[PET-OMat-S (machine-learned potential)] Si2CGe [P3m1]: conventional cell volume (4 atoms) = 61.17 Å³
[SevenNet-l3i5+D3(BJ) (machine-learned potential)] monoclinic Sc₄Te₃Se₃ [C2]: volume of the conventional unit cell = 524.9 Å³, number of formula units Z = 2, volume per atom = 26.25 Å³
[r2SCAN+rVV10] monoclinic HgNd₂O₄ [C2/m]: unit cell volume (28 atoms) = 461.4 Å³
[PET-MAD-S 1.6 (machine-learned potential)] tetragonal Au₄Pd₂La [I4/mmm]: cell volume = 269.4 Å³, number of atoms in the cell = 14